[optB88-vdW] monoclinic Li₂HgGeS₂Te₂ (space group C2, no. 5): volume of the unit cell (Z = 2) = 420.8 Å³, volume per atom = 26.30 Å³